[r2SCAN with HSE06 band edges] Li2MgBr4 (Cmmm), interstitial Li, in the growth that favours it most (remark: further charges may be stable): defect formation energy at mid-gap = -0.66 eV
[r²SCAN] δ-BiB3O6: average partial charge on bismuth by Bader partitioning = 2.09 e, average partial charge on boron by Bader partitioning = 2.44 e, average partial charge on oxygen by Bader partitioning = -1.57 e
[GLLB-SC] Ba3STe2 (P-3m1, no. 164): conduction-band effective mass = 0.41 m_e
[HSE] A15 IrTi3 (Pm-3n, no. 223), [110] axis strained uniaxially by +1.5%: energy relative to the unstrained structure = -6.788 meV per atom, uniaxial tensile stress (negative in compression) = -0.014 GPa
[r²SCAN] Fe3Y (P63/mmc, no. 194): elastic stiffness C11 = 183 GPa, elastic stiffness C12 = 76.4 GPa, elastic stiffness C13 = 66.8 GPa, elastic stiffness C33 = 214 GPa, elastic stiffness C44 = 48.8 GPa
[r²SCAN] Hg2Ge2Sb3P (C2, no. 5): mean distance between the mercury site and the 4 closest atoms = 2.747 Å
[r2SCAN+U] NaNiSO4F (C2/c, no. 15): antiferromagnetic transition temperature = 18 K, TMF = 40 K, ΘCW = -35 K, width of the magnon spectrum = 11 meV, max. magnon speed = 5.1 km/s, magnon velocity (minimum) = 1.5 km/s
[TASK] delafossite CuScO2 (R-3m, no. 166): conduction-band effective mass = 0.73 m_e
[r²SCAN] Al9Ni3Er (R32, no. 155): number of interstitial electrons per formula unit = 0.51
[r²SCAN] InGd3S6 (Pnnm, no. 58): E above hull = 0.0 meV per atom, atomisation energy per atom = 5.18 eV/atom, crystallographic density Dx = 5.91 g/cm³
[r²SCAN] Ga3PtRh2 (P-3m1, no. 164): number of electrons in occupied 4d states per Rh atom = 8.4, occupied Rh 4d band centre relative to EF = -3.07 eV, number of electrons in occupied 5d states per Pt atom = 9.0, occupied Pt 5d band centre relative to EF = -4.40 eV, number of electrons in occupied 4s states per Ga atom = 1.0, occupied Ga 4s band centre relative to EF = -8.27 eV
[r2SCAN+rVV10] OsBrCl6 (C2/c, no. 15): VB1–VB2 splitting in the spin channel of the VBM = 0.00 eV
[r²SCAN] ScO (Pmmn, no. 59): average partial charge on scandium by Bader partitioning = 1.47 e, average partial charge on oxygen by Bader partitioning = -1.47 e
[r2SCAN+U] BaCaFe4O8 (P-31m): max. phonon frequency = 833 cm⁻¹, zone-center wavenumber νLO of the highest longitudinal mode = 824 cm⁻¹, average phonon frequency ⟨ω⟩ = 333 cm⁻¹, Debye temp. (from avg. phonon frequency) = 639 K, largest gap in the vibrational density of states (VDOS) = 129 cm⁻¹, zero-point energy = 62.0 meV per atom
[HSE] NaLiScF5 (C2/c): computed band gap Eg = 9.13 eV
[HSE] SnPdNaO4 (Imma, no. 74): computed minimum direct band gap = 2.14 eV
[r2SCAN+rVV10] RbGeVSe3 (P21/m, no. 11): computed band gap Eg = 0.19 eV
[r²SCAN] OsWB4 (P-6m2, no. 187): crystallographic density Dx = 12.51 g/cm³, formation energy with respect to competing phases = 61 meV per atom, atomisation energy per atom = 7.11 eV/atom, D(EF) = 0.29 per eV per atom
[r²SCAN] SnCuLa3S7 (P63, no. 173): optical dielectric constant = 6.78, ionic dielectric constant = 9.55, optical refractive index = 2.60, birefringence = 0.051, sub-bandgap reflectance = 0.198, electronic polarizability αe = 44.6 Å³ per formula unit
[r²SCAN] MoCaSr2N4 (Pmn21, no. 31): position of the strongest infrared absorption band = 619 cm⁻¹, highest infrared intensity among the vibrational modes = 2153 km/mol, ΣI_IR = 8054 km/mol, highest LO frequency of the IR-active modes = 861 cm⁻¹
[r2SCAN with HSE06 band edges] IrPb on an amorphous ZrO2 substrate (remark: a learned potential made the glass; doubtful): Schottky barrier Φp = 3.798 eV
[HSE] MnIrCaSi2 (I-4m2, no. 119): average volume per atom = 16.8 Å³/atom
[MACE-MPA-0+D3(BJ) (machine-learned potential)] RbCs3As4H4 (P1, no. 1), at a pressure of 1 GPa: lowest Γ-point phonon frequency excluding acoustic modes (imaginary reported as negative) = 42.67 cm⁻¹
[r2SCAN+rVV10] AgCuHgGeSe4 (I-4), at 300 K: median mean free path of heat-carrying phonons = 7.5 nm, thermal-conductivity-weighted median phonon group velocity = 1.3 km/s, τ_median of heat-conducting phonons = 6.7 ps
[r²SCAN] InAl2Ge2 (P-3m1): bulk modulus K = 55 GPa
[DFT-LDA] Y6AsPSe4 (C2/m, no. 12) (remark: doubtful: it includes the strain energy of another functional's geometry): heat of formation = -1.92 eV/atom
[r²SCAN] Zn2InSbO6 (R3): maximum longitudinal piezoelectric modulus e = 0.90 C/m2, largest longitudinal piezoelectric modulus d = 4.5 pC/N, largest shear component of the piezoelectric strain tensor = 7.5 pC/N, hydrostatic piezoelectric strain coefficient (magnitude) = 4.0 pC/N, maximum longitudinal g coefficient = 34.7 mV m/N, max. coupling kt² = 2.1 %
[r²SCAN] PbAs2O4 (P21/c, no. 14): energy separation between the two highest valence bands = 0.00 eV
[r²SCAN] YbRaSi4N7 (P63mc, no. 186): average partial charge on radium by Bader partitioning = 1.51 e, average partial charge on ytterbium by Bader partitioning = 2.07 e, average partial charge on silicon by Bader partitioning = 3.12 e, average partial charge on nitrogen by Bader partitioning = -2.30 e
[r2SCAN with HSE06 band edges] CuSrAs (P63/mmc, no. 194), antisite Sr on the Cu sublattice, optimal growth conditions for forming the defect: defect formation energy at mid-gap = 2.94 eV
[r2SCAN+rVV10 with HSE06 band edges] LaSbS2Br2 (P21/c), F on S's site, site 4e at 0.16 0.07 0.81: ZPL energy for hole capture by the 0 charge state = 1.59 eV, relaxation energy for hole capture in charge state 0 = 0.66 eV, mean energy of the phonons coupled to hole capture by a centre of charge 0 = 20 meV, Huang–Rhys factor (lower bound) for hole capture in the 0 charge state = 33.4, classical NMP hole-capture barrier (initial charge state 0) = 0.32 eV, emission peak energy for radiative hole capture in charge state 0 = 0.93 eV
[GGA-PBEsol] Zr4Co2In5 (P2/m): net magnetization = 0.00 μB per atom